1. La6Rh5 (P-31m): LDA total magnetic moment per formula unit 0.00 μB
2. La$_{2}$TiAu$_{4}$O$_{2}$ (P2$_{1}$/m): r²SCAN+rVV10 total magnetic moment per formula unit 0.00 μB